First-principles data

Task: estimate the r2SCAN result for Al3O3N (R-3m).
Answer: phonon cut-off frequency ν_max 999 cm⁻¹, highest Γ-point LO phonon wavenumber 999 cm⁻¹, mean vibrational frequency 500 cm⁻¹, Debye temperature from the first moment of the phonon density of states 960 K, widest gap in the phonon density of states 0 cm⁻¹ and vibrational zero-point energy 93.0 meV per atom

Q: What does r2SCAN give for La(SeO4)F (C2/m)?
A: The phonon cut-off frequency ν_max is 993 cm⁻¹, the highest Γ-point LO phonon wavenumber is 993 cm⁻¹, the mean vibrational frequency is 349 cm⁻¹, the Debye temperature from the first moment of the phonon density of states is 669 K, the widest gap in the phonon density of states is 295 cm⁻¹ and the vibrational zero-point energy is 64.8 meV per atom.

Q: What does r2SCAN+rVV10 give for CuIn2AsTe2 (I-4m2) (remark: may be too low, without LO-TO splitting)?
A: The phonon cut-off frequency ν_max is 222 cm⁻¹.

Q: What does r2SCAN+rVV10 give for Cs2CuNbSe4 (Fddd)?
A: The phonon cut-off frequency ν_max is 337 cm⁻¹, the highest Γ-point LO phonon wavenumber is 337 cm⁻¹, the mean vibrational frequency is 127 cm⁻¹, the Debye temperature from the first moment of the phonon density of states is 243 K, the widest gap in the phonon density of states is 71 cm⁻¹ and the vibrational zero-point energy is 23.5 meV per atom.

Q: What does r2SCAN+U give for PtCr2O6 (Pnnm) (remark: may be too low, without LO-TO splitting)?
A: The phonon cut-off frequency ν_max is 675 cm⁻¹.

Q: What does r2SCAN give for Ba2BiVO6 (Cmc21)?
A: The phonon cut-off frequency ν_max is 867 cm⁻¹, the highest Γ-point LO phonon wavenumber is 867 cm⁻¹, the mean vibrational frequency is 299 cm⁻¹, the Debye temperature from the first moment of the phonon density of states is 574 K, the widest gap in the phonon density of states is 232 cm⁻¹ and the vibrational zero-point energy is 55.7 meV per atom.